Computed values

Crystal; Space group; Theory; Result
UNaKCsCl6; #216; PBEsol; "unit cell volume 1257 Å³; number of atoms in the cell 40; volume per atom 31.43 Å³"
Mg8SeTe7; #42; r2SCAN; "unit cell volume 2090 Å³; number of formula units Z 4"
Zn3NiBa2Ge4; #115; r2SCAN; "unit-cell volume 209.0 Å³; number of formula units Z 1; volume per atom 20.90 Å³"
Au2PdO4; #71; r²SCAN+rVV10; "volume of the unit cell 183.3 Å³; number of formula units Z 2"
PtCu4; I4/m; r2SCAN; "unit-cell volume 123.3 Å³; number of formula units Z 2; volume per atom 12.33 Å³"
RbCsGeCl3Br; #38; r2SCAN; unit-cell volume (28 atoms) 953.4 Å³
colquiriite-type GaCaLiF6; -; r2SCAN; "cell volume 216.9 Å³; number of atoms in the cell 18; volume per atom 12.05 Å³"
CaYCuI6; C2; r²SCAN+rVV10; "volume of the conventional unit cell 740.9 Å³; number of formula units Z 2"
NaLa2TlSeS3; Pm; HSE06; "conventional cell volume 229.7 Å³; number of atoms in the cell 8; volume per atom 28.71 Å³"
PrHoAl4; Immm; r2SCAN; "volume of the conventional unit cell (Z = 2) 263.0 Å³; volume per atom 21.92 Å³"
LiTi2Al5; P4/mmm; r2SCAN; "cell volume V (8 atoms) 122.9 Å³; volume per atom 15.36 Å³"
NiIn2Co5; #160; PBEsol; cell volume V (hexagonal axes, 24 atoms) 314.5 Å³
Pd3V5Ti; #42; r2SCAN; "unit cell volume 513.5 Å³; number of atoms in the cell 36"
AlIn3P3Sb; #160; AM05; "unit-cell volume (hexagonal axes) 639.6 Å³; number of atoms in the cell 24; volume per atom 26.65 Å³"
Al2Ga2ZnMgO8; #44; WC; "unit cell volume 282.1 Å³; number of atoms in the cell 28; volume per atom 10.07 Å³"
Ba4Te2I3; #164; r²SCAN+rVV10; unit cell volume (9 atoms) 406.4 Å³